Simulation summary

Formula, Symmetry, Functional, Result
Y2PO, Pmmn, r²SCAN, ε_2^inter(3 eV) 4.5; ε_2^inter(5 eV) 8.2
SrCaAg, I4mm, r²SCAN, ε_2^inter(3 eV) 2.7; ε_2^inter(5 eV) 3.2
RhIr₃Ga₄, P4/mmm, r²SCAN, ε_2^inter(0.5 eV) 22; ε_2^inter(0.75 eV) 24; ε_2^inter(1 eV) 27; ε_2^inter(1.25 eV) 21; ε_2^inter(1.5 eV) 19; ε_2^inter(2 eV) 16
BaAg₂Ga₂, P4/nmm, r²SCAN, ε_2^inter(3 eV) 4.9; ε_2^inter(5 eV) 5.2
SrNi₄P₂, Cmmm, r²SCAN, ε_2^inter(3 eV) 6.6; ε_2^inter(5 eV) 5.3
Ba₃Ag₂In₃, C2/m, r²SCAN, ε_2^inter(3 eV) 5.8; ε_2^inter(5 eV) 3.7
Sc₄Pt₂AuZn, R3̄m, r²SCAN, ε_2^inter(3 eV) 5.7; ε_2^inter(5 eV) 11
Zr₄Co₃In₁₆, P4/mmm, r²SCAN, ε_2^inter(3 eV) 20; ε_2^inter(5 eV) 11
Nb₁₄ZnSn, P4/mmm, r²SCAN, ε_2^inter(3 eV) 19; ε_2^inter(5 eV) 15
Zr4C2Se, R-3m, r²SCAN, ε_2^inter(3 eV) 9.4; ε_2^inter(5 eV) 9.9
A15 Mo₃Sn, Pm3̄n, r²SCAN, ε_2^inter(3 eV) 22; ε_2^inter(5 eV) 9.2
In₅SnBi₂, Pbam, r2SCAN+rVV10, ε_2^inter(3 eV) 10; ε_2^inter(5 eV) 1.8
PtGeBi, P2₁3, r²SCAN, ε_2^inter(3 eV) 15; ε_2^inter(5 eV) 6.8
CuPt4S8, R-3m, r²SCAN, ε_2^inter(3 eV) 13; ε_2^inter(5 eV) 5.2
La2MgAg4Sn3, P-4m2, r²SCAN, ε_2^inter(0.5 eV) 53; ε_2^inter(0.75 eV) 41; ε_2^inter(1 eV) 25; ε_2^inter(1.25 eV) 19; ε_2^inter(1.5 eV) 18; ε_2^inter(2 eV) 18
Y3Pd3Ag2, P63/mcm, r²SCAN, ε_2^inter(0.5 eV) 63; ε_2^inter(0.75 eV) 66; ε_2^inter(1 eV) 49; ε_2^inter(1.25 eV) 28; ε_2^inter(1.5 eV) 19; ε_2^inter(2 eV) 10
Sc₅CuZn₄, P4/mmm, r²SCAN, ε_2^inter(3 eV) 11; ε_2^inter(5 eV) 8.3
Zn₂AlTe₄, P4̄2m, r2SCAN+rVV10, ε_2^inter(3 eV) 0.93; ε_2^inter(5 eV) 13
Rh2Ir3Cu, C2/c, r²SCAN, ε_2^inter(3 eV) 17; ε_2^inter(5 eV) 5.5
Zr6IrAl2, P-62m, r²SCAN, ε_2^inter(0.5 eV) 56; ε_2^inter(0.75 eV) 35; ε_2^inter(1 eV) 25; ε_2^inter(1.25 eV) 24; ε_2^inter(1.5 eV) 23; ε_2^inter(2 eV) 22
Al₅Si, Cmmm, r²SCAN, ε_2^inter(0.5 eV) 193; ε_2^inter(0.75 eV) 119; ε_2^inter(1 eV) 57; ε_2^inter(1.25 eV) 36; ε_2^inter(1.5 eV) 29; ε_2^inter(2 eV) 38
Pd₈Cu₂In, C2/m, r²SCAN, ε_2^inter(0.5 eV) 80; ε_2^inter(0.75 eV) 64; ε_2^inter(1 eV) 48; ε_2^inter(1.25 eV) 35; ε_2^inter(1.5 eV) 27; ε_2^inter(2 eV) 18
Ca₄AuBi, P2₁/m, r²SCAN, ε_2^inter(3 eV) 9.6; ε_2^inter(5 eV) 5.1
ordered PdSn₀.₅Ge₀.₅, P2₁/m, r²SCAN, ε_2^inter(0.5 eV) 52; ε_2^inter(0.75 eV) 35; ε_2^inter(1 eV) 31; ε_2^inter(1.25 eV) 28; ε_2^inter(1.5 eV) 26; ε_2^inter(2 eV) 22